Computed values

## RbGd$_{2}$CuS$_{4}$ in Cmcm, orthorhombic, temperature: 300
Boltzmann equation in PET-OMat, on a structure that the potential relaxed and DFT didn't results
remark: without scattering by spins
MLIP-BTE κ$_{l}$ ∥ b at 300 K: 1.94 W m-1 K-1
lattice thermal conductivity κ$_{L}$ in the c direction at 300 K from the phonon BTE with a machine learning interatomic potential: 1.95 W m-1 K-1